We ran PBEsol+DMFT on Co2GeZn [P4/mmm] and found that its electronic heat capacity coefficient γ is 7.876 mJ/(mol K²). When B3CFeMn3 [Pm] is calculated with PBEsol+DMFT, the electronic heat capacity coefficient γ is 68.640 mJ/(mol K²). We ran PBEsol+DMFT on Ga6RhSr2 [P-3m1] and found that its electronic heat capacity coefficient γ is 10.944 mJ/(mol K²). We ran PBEsol+DMFT on NiMgAs [F-43m] (on the lattice of NiZnAs) and found that its electronic heat capacity coefficient γ is 4.068 mJ/(mol K²).